Calculated properties

TiCuAl2 (Pmn21) / PET-OMat-S (machine-learned potential) / volume of the conventional unit cell: 119.2 Å³ / number of atoms in the cell: 8
Be<sub>2</sub>BiBr (No. 156) / r2SCAN+D4 / volume of the conventional unit cell: 100.4 Å³ / number of formula units Z: 1